{"compound": "tetragonal Rh2Pt3", "space_group": "I4/mmm", "method": "r2SCAN meta-GGA", "elastic modulus c11 [GPa]": 413, "elastic modulus c12 [GPa]": 175, "elastic modulus c13 [GPa]": 207, "elastic modulus c33 [GPa]": 353, "elastic modulus c44 [GPa]": 121, "elastic modulus c66 [GPa]": 88.5}
{"compound": "rhombohedral Na2Ca3Ta2O9", "space_group": "R32", "method": "r2SCAN meta-GGA", "elastic modulus c11 [GPa]": 111, "elastic modulus c12 [GPa]": 22.7, "elastic modulus c13 [GPa]": 42.7, "elastic modulus c33 [GPa]": 262, "elastic modulus c44 [GPa]": 37.5, "elastic modulus c14 [GPa]": -5.3}
{"compound": "orthorhombic La3Pt4In4", "space_group": "Immm", "method": "r2SCAN meta-GGA", "elastic modulus c44 [GPa]": 22.7, "elastic modulus c55 [GPa]": 11.8, "elastic modulus c66 [GPa]": 63.1}
{"compound": "tetragonal YZnSbO", "space_group": "P4/nmm", "method": "r2SCAN meta-GGA", "elastic modulus c11 [GPa]": 170, "elastic modulus c12 [GPa]": 31.1, "elastic modulus c13 [GPa]": 40.8, "elastic modulus c33 [GPa]": 108, "elastic modulus c44 [GPa]": 16.0, "elastic modulus c66 [GPa]": 32.1}
{"compound": "tetragonal Ca2Pt4ZnAl3", "space_group": "P-4m2", "method": "r2SCAN meta-GGA", "elastic modulus c11 [GPa]": 145, "elastic modulus c12 [GPa]": 92.2, "elastic modulus c13 [GPa]": 107, "elastic modulus c33 [GPa]": 160, "elastic modulus c44 [GPa]": 41.6, "elastic modulus c66 [GPa]": 41.6}
{"compound": "monoclinic C12H8Cu2N4S3", "space_group": "P2/c", "method": "r2SCAN+rVV10", "elastic modulus c44 [GPa]": 4.3, "elastic modulus c55 [GPa]": 8.8, "elastic modulus c66 [GPa]": 5.0, "elastic modulus c15 [GPa]": -4.9, "elastic modulus c25 [GPa]": -1.2, "elastic modulus c35 [GPa]": -1.8}
{"compound": "monoclinic Pd3Zn7", "space_group": "C2/m", "method": "r2SCAN meta-GGA", "elastic modulus c46 [GPa]": 2.8}
{"compound": "orthorhombic CaH4C4O6", "space_group": "C2221", "method": "r2SCAN meta-GGA", "elastic modulus c11 [GPa]": 126, "elastic modulus c12 [GPa]": 21.3, "elastic modulus c13 [GPa]": 36.9, "elastic modulus c22 [GPa]": 140, "elastic modulus c23 [GPa]": 32.1, "elastic modulus c33 [GPa]": 65.3}
{"compound": "monoclinic InAlTe3", "space_group": "Cc", "method": "r2SCAN+rVV10", "elastic modulus c44 [GPa]": 16.9, "elastic modulus c55 [GPa]": 11.3, "elastic modulus c66 [GPa]": 18.9, "elastic modulus c15 [GPa]": 5.2, "elastic modulus c25 [GPa]": -6.2, "elastic modulus c35 [GPa]": -4.3}
{"compound": "monoclinic ScHf5P6", "space_group": "C2/m", "method": "r2SCAN meta-GGA", "elastic modulus c46 [GPa]": 45.3}
{"compound": "hexagonal Sc3SnN2", "space_group": "P63/mmc", "method": "r2SCAN meta-GGA", "elastic modulus c11 [GPa]": 285, "elastic modulus c12 [GPa]": 76.2, "elastic modulus c13 [GPa]": 62.9, "elastic modulus c33 [GPa]": 272, "elastic modulus c44 [GPa]": 89.9}
{"compound": "monoclinic K3NdP2S8", "space_group": "P21/c", "method": "r2SCAN+rVV10", "elastic modulus c46 [GPa]": 6.0}